Simulation summary

When monoclinic AlGaN3Y (space group No. 8) is calculated with DFT (LDA), the volume of the unit cell is 298.9 Å³ and the number of formula units Z is 4.
We ran r2SCAN-L on tetragonal BeNaP (space group No. 129) and found that its volume of the unit cell (Z = 2) is 93.02 Å³.
When tetragonal AgBiLi2Nd (space group No. 129) is calculated with DFT-r2SCAN, the unit cell volume (Z = 2) is 221.7 Å³.
We ran DFT-PBEsol on rhombohedral BaHfN2 (space group No. 160) and found that its unit-cell volume (hexagonal axes, 12 atoms) is 232.4 Å³.
When ZnSiF6 (space group R-3) is calculated with DFT-r2SCAN, the conventional cell volume (hexagonal axes) is 265.0 Å³ and the number of atoms in the cell is 24.
We ran MACE-MPA-0 (machine-learned potential) on trigonal BaGe2 (space group No. 164) and found that its unit cell volume (3 atoms) is 86.09 Å³ and its volume per atom is 28.70 Å³.
When triclinic As3F4O4Sb (space group No. 1) is calculated with HSE06+D3(BJ), the unit cell volume (12 atoms) is 204.6 Å³ and the volume per atom is 17.05 Å³.
When trigonal AsIn3NP (space group No. 156) is calculated with PET-OMat-S (machine-learned potential), the unit cell volume is 142.6 Å³ and the number of atoms in the cell is 6.